| compound | symmetry | theory | remark | result |
|---|---|---|---|---|
| La2AuIn3 | Pmm2, no. 25 | r²SCAN | - | conventional cell volume (Z = 1) 163.9 Å³ |
| CoAgAl2 | Fm-3m, no. 225 | PET-OMat-S (machine-learned potential) | - | conventional cell volume (Z = 4) 223.4 Å³ |
| LiCa2GaO4 | P4/mmm, no. 123 | PW91 | - | conventional cell volume (Z = 1) 99.07 Å³ |
| α-quartz SiO2 | P3221 | BKS (force field) | - | conventional cell volume (Z = 3) 114.3 Å³; volume per atom 12.70 Å³ |
| TiMo2SnS8 | C2/m, no. 12 | GFN1-xTB (tight binding) | doubtful: it relaxed to a cell whose proportions differ from the given one's by over 8% | conventional cell volume 465.9 Å³; number of atoms in the cell 24 |
| Cu2CdSiTe4 | Fmm2, no. 42 | r²SCAN | - | conventional cell volume (32 atoms) 896.5 Å³ |
| lanthanum triiodide (LaI3) | Cmcm, no. 63 | r²SCAN | - | conventional cell volume (Z = 4) 663.4 Å³ |
| Bi2Sb2S3Te3 | Cm, no. 8 | PET-OMAD-S+D3(BJ) (machine-learned potential) | - | conventional cell volume (20 atoms) 543.4 Å³ |
| rock-salt ZrN | Fm-3m | PET-OMat-S (machine-learned potential) | - | conventional cell volume (Z = 4) 97.07 Å³ |
| Ca2AlGaAs2O2 | Cm, no. 8 | HSE | - | conventional cell volume 602.4 Å³; number of formula units Z 4 |
| AuCu4 | I4/m, no. 87 | r²SCAN | - | conventional cell volume 127.4 Å³; number of formula units Z 2 |
| Nb5Au | P2/m, no. 10 | r²SCAN | - | conventional cell volume (Z = 1) 106.4 Å³ |